Calculated properties

With DFT (r2SCAN), we obtain for Ba2MgIn3Ge4 [P-4m2] a plasma frequency ωp of 4.59 eV, a root-mean-square Fermi velocity of 9.15 ×10⁵ m/s, a ρλ of 23.5 ×10⁻¹⁶ Ω m², a ħω_p,min of 1.07 eV, a Drude plasma energy (maximum over directions) of 5.57 eV and a ρλ along the most favorable axis of 16.3 ×10⁻¹⁶ Ω m².
Calculations on Ba₄ZrO₆ [#167] with G0W0 with spin-orbit coupling yield a calculated band gap Eg of 5.0 eV.
Calculations on Fe3Co5 [Cmmm] with DFT (r2SCAN) (remark: metallic, and in good metals electrons carry most of the heat) yield a bulk-to-shear modulus ratio of 1.84, a speed of longitudinal sound waves of 6.37 km/s, a transverse speed of sound of 3.58 km/s, a vm of 3.98 km/s, a Debye temperature TD of 528 K and a theoretical minimum κL of 1.5 W/(m K).
With r2SCAN with HSE06 band edges, we obtain for the ErH₂/Si(110) interface (remark: this method failed its lab check; 4f levels left out) an n-SBH of 0.24 eV and a p-SBH of 0.88 eV.
Calculations on CaAgGa [Pnma] with DFT (r2SCAN) yield a plasma frequency ωp of 4.03 eV, a root-mean-square Fermi velocity of 5.46 ×10⁵ m/s, a ρλ of 18.2 ×10⁻¹⁶ Ω m², a ħω_p,min of 3.35 eV, a Drude plasma energy (maximum over directions) of 4.33 eV and a ρλ along the most favorable axis of 15.3 ×10⁻¹⁶ Ω m².
Calculations on Mg₅AgAu₄ [#123] with DFT (r2SCAN) yield a C11 of 109 GPa, a C12 of 77.5 GPa, a C13 of 77.3 GPa, a C33 of 105 GPa, a C44 of 56.6 GPa and a C66 of 56.8 GPa.
With r2SCAN+DMFT at 600 K with a fixed double counting, we obtain for La11CoNiSb10Te [P1] (double counting: fixed, bands: r2scan, kelvin: 600) a magnetic-ion share of the DMFT DOS at the gap edge where that share is smaller (0 if gapless or if a wide band sets the gap) of 0.00 %.
With DFT (r2SCAN), we obtain for CaPd₅Bi₂ [#139] a σ_abs/V for a small spherical nanoparticle in water at λ = 400–700 nm of 19 μm²/μm³ and a σ_abs/V for a small spherical nanoparticle in water at λ = 700–1350 nm of 4.9 μm²/μm³.
Calculations on ordered MoTe₁.₅Se₀.₅ [#187] (at T = 300 K) with r2SCAN+rVV10 yield an upper cut-off frequency enclosing 50% of the integrated spectral thermal conductivity κ(ω) for 100 nm grains of 70 1/cm and an upper cut-off frequency enclosing 90% of the integrated spectral thermal conductivity κ(ω) for 100 nm grains of 119 1/cm.
Calculations on hexagonal Li3P [P63/mmc] with hybrid DFT (HSE06) yield a calculated band gap Eg of 1.3 eV.
Calculations on Ti4O5 [I4/m] with r2SCAN+U yield a volume of 11 Å^3/atom.
With DFT (r2SCAN), we obtain for Y₂Mn₃FeSi₄ [#115] a shear modulus μ of 67.7 GPa, an elastic modulus (E) of 165 GPa, a negative ratio of transverse to axial strain of 0.22, a density ρ of 5.19 g/cm^3, a bulk modulus of 96.4 GPa and a universal anisotropy index A^U of 0.27.